Ir3La2Sb4 (space group Pnma, no. 62); DFT-r2SCAN; E_above_hull: 0.0 meV atom⁻¹; cohesive energy (E_coh): 5.24 eV/atom; DOS at EF: 0.58 per eV per atom; bare electronic specific heat coefficient γ: 12.33 mJ/(mol K²); calculated density: 10.66 g cm⁻³; DFT+SOC formation energy: -0.847 eV/atom
Pd3Ni4Co2 (space group C2/m, no. 12); DFT-r2SCAN; E_above_hull: 63 meV atom⁻¹; cohesive energy (E_coh): 4.44 eV/atom; DOS at EF: 0.86 per eV per atom; bare electronic specific heat coefficient γ: 18.27 mJ/(mol K²); calculated density: 10.17 g cm⁻³
LaZr2Pd9 (space group P4/mmm); DFT-r2SCAN; E_above_hull: 7 meV atom⁻¹; cohesive energy (E_coh): 5.18 eV/atom; DOS at EF: 0.12 per eV per atom; bare electronic specific heat coefficient γ: 3.2 mJ/(mol K²); calculated density: 10.54 g cm⁻³
ScLa3Ge2 (space group Immm, no. 71); DFT-r2SCAN; E_above_hull: 79 meV atom⁻¹; cohesive energy (E_coh): 4.65 eV/atom; DOS at EF: 0.73 per eV per atom; bare electronic specific heat coefficient γ: 10.32 mJ/(mol K²); calculated density: 5.91 g cm⁻³